Computed values

Sr$_{3}$Sc$_{2}$O$_{6}$ (I4/mmm, #139), nitrogen-on-oxygen substitution (NO), Wyckoff site 4e at 0, 0, 0.3, growth conditions giving the lowest defect formation energy / r²SCAN with HSE06 band edges (remark: further charges may be stable) / formation energy with Fermi level at valence band top (charge +2) -0.13 eV / formation energy with Fermi level at valence band top (charge +1) 1.03 eV / formation energy with Fermi level at valence band top (charge 0) 2.14 eV / formation energy with Fermi level at valence band top (charge -1) 3.74 eV
CdZn$_{2}$S$_{3}$ (Cc, #9), aluminum-on-zinc substitution (AlZn), Wyckoff site 4a, (x, y, z) = (0.0, 0.42, 0.0), atomic chemical potentials minimizing the defect formation energy / r²SCAN with HSE06 band edges / formation energy with Fermi level at valence band top (charge +1) -1.87 eV / formation energy with Fermi level at valence band top (charge 0) 0.92 eV
Mg$_{3}$HgO$_{4}$ (Cmmm, #65), mercury antisite on the magnesium site (HgMg), Wyckoff position 4f (0.25, 0.25, 0.5), chemical potentials set by the host's decomposition products / r²SCAN with HSE06 band edges / formation energy with Fermi level at valence band top (charge -1) 2.73 eV / formation energy with Fermi level at valence band top (charge -2) 5.14 eV
SrSi$_{7}$N$_{10}$ (Pc, #7), silicon monovacancy (VSi), Wyckoff site 2a, (x, y, z) = (0.84, 0.4, 0.59), atomic chemical potentials minimizing the defect formation energy / r²SCAN with HSE06 band edges / formation energy with Fermi level at valence band top (charge +1) 7.16 eV / formation energy with Fermi level at valence band top (charge -3) 13.84 eV / formation energy with Fermi level at valence band top (charge -4) 17.16 eV
BaCuScTe2Se (Cmcm), Mg on Cu's site, in the growth that favours it most / r²SCAN+rVV10 with HSE06 band edges (remark: further charges may be stable) / formation energy with Fermi level at valence band top (charge +1) 0.14 eV / formation energy with Fermi level at valence band top (charge 0) 1.13 eV
NbSe2Cl2 (P-1), Nb vacancy, in the growth that favours it most / r²SCAN+rVV10 with HSE06 band edges (remark: further charges may be stable) / formation energy with Fermi level at valence band top (charge -1) 2.42 eV / formation energy with Fermi level at valence band top (charge -2) 4.01 eV / formation energy with Fermi level at valence band top (charge -3) 6.06 eV
MgZnSe$_{2}$ (R3m, #160), nitrogen-on-selenium substitution (NSe), Wyckoff site 3a, (x, y, z) = (0, 0, 0.62), atomic chemical potentials minimizing the defect formation energy / r²SCAN+rVV10 with HSE06 band edges (remark: further charges may be stable) / formation energy with Fermi level at valence band top (charge +1) 3.08 eV / formation energy with Fermi level at valence band top (charge 0) 2.27 eV / formation energy with Fermi level at valence band top (charge -1) 2.82 eV
CdZn$_{4}$O$_{5}$ (I-4m2, #119), indium-on-cadmium substitution (InCd), under the most favorable growth conditions for the defect / r²SCAN with HSE06 band edges / formation energy with Fermi level at valence band top (charge +1) -1.85 eV / formation energy with Fermi level at valence band top (charge 0) 0.01 eV
Ba$_{3}$Hf$_{2}$O$_{7}$ (I4/mmm, #139), interstitial barium (Ba$_{\mathrm{i}}$), under the most favorable growth conditions for the defect / r²SCAN with HSE06 band edges / formation energy with Fermi level at valence band top (charge 0) 6.32 eV
BaWTeO$_{5}$F$_{2}$ (P2$_{1}$/c, #14), antimony-on-tellurium substitution (SbTe), under the most favorable growth conditions for the defect / r²SCAN with HSE06 band edges / formation energy with Fermi level at valence band top (charge +1) -1.32 eV / formation energy with Fermi level at valence band top (charge -1) 3.00 eV
Ge$_{7}$Si$_{9}$ (Pm, #6), aluminum-on-germanium substitution (AlGe), Wyckoff site 1a, (x, y, z) = (0.63, 0, 0.63), atomic chemical potentials minimizing the defect formation energy / r²SCAN with HSE06 band edges / formation energy with Fermi level at valence band top (charge 0) 0.75 eV / formation energy with Fermi level at valence band top (charge -1) 0.77 eV
CdZnTe2 (R3m), Te on Cd's site, in the growth that favours it most / r²SCAN+rVV10 with HSE06 band edges / formation energy with Fermi level at valence band top (charge +2) 1.05 eV / formation energy with Fermi level at valence band top (charge +1) 1.19 eV / formation energy with Fermi level at valence band top (charge 0) 1.74 eV / formation energy with Fermi level at valence band top (charge -1) 2.85 eV / formation energy with Fermi level at valence band top (charge -2) 4.08 eV